Calculated properties

1. Mn2ZnAl6Sb6Te3 (R3): r2SCANh conventional cell volume (hexagonal axes, 54 atoms) 1606 Å³